Simulation summary

Compound & Symmetry & Theory & Cell volume (Z = 2) [Å³] \\
\hline
WB3P5 & P63mc, #186 & r²SCAN & 237.4 \\